First-principles data

With DFT-r2SCAN, we obtain for Cu2BaF7 (No. 15) (absolute temperature 300 K) a Λ_median of heat-carrying phonons of 15 nm, a median phonon group velocity (heat-carrying modes) of 2.3 km/s and a median τ of heat-carrying phonons of 5.7 ps.
With r2SCAN+rVV10 with HSE06 band edges, we obtain for a substitutional Cl impurity at the S site in DyCsS4 (No. 125) (remark: 4f levels left out) a (0/+) CTL above the VBM of 0.39 eV, a (0/+) CTL below the CBM of 1.60 eV, a (-/0) CTL above the VBM of 0.57 eV and a (-/0) CTL below the CBM of 1.43 eV.
With r2SCAN + spin-orbit coupling, we obtain for electron transport in BiInPd2Zr2 (No. 122) (remark: The undoped crystal's own electrons and holes change the coefficient by 10 μV/K or more up to 10¹⁹ per cm³ at 600 K and up to 10²⁰ at 900 K, and the second set's often at heavier doping and lower temperature too. Those values hang on the gap, and on giving electrons and holes the same relaxation time. HSE06 gives these bands a gap of 0.56 eV) a maximum S²σ/τ at 300 K of 14 ×10¹⁰ W/(m K² s), a maximum S²σ/τ at 600 K of 32 ×10¹⁰ W/(m K² s) and a maximum S²σ/τ at 900 K of 51 ×10¹⁰ W/(m K² s).
Calculations on Ru2HfAl (P4/mmm) with DFT-r2SCAN yield an ε″ (interband, 3 eV) of 20 and an ε″ (interband, 5 eV) of 11.
With DFT-r2SCAN, we obtain for Co7Ge3 (No. 12) (remark: metallic, and in good metals electrons carry most of the heat) a Pugh's ratio B/G of 2.61, a compressional wave velocity of 5.63 km/s, a transverse speed of sound of 2.83 km/s, a v_m of 3.18 km/s, a θ_Debye of 419 K and a lower limit of lattice thermal conductivity of 1.2 W/(m·K).
Calculations on Sc3AgRb2F12 (No. 166) with DFT-r2SCAN yield a calculated band gap E_g of 4.05 eV.
With DFT-r2SCAN, we obtain for HgBa2SbO6 (No. 225) a calculated band gap E_g of 0.00 eV.
With r2SCAN + spin-orbit coupling, we obtain for electron transport in Ga2Sr3N4 (No. 52) a thermopower at 600 K for a doping level of 1e+18 cm⁻³ of -421 μV/K, a thermopower at 600 K for a doping level of 1e+19 cm⁻³ of -229 μV/K and a thermopower at 600 K for a doping level of 1e+20 cm⁻³ of -80 μV/K.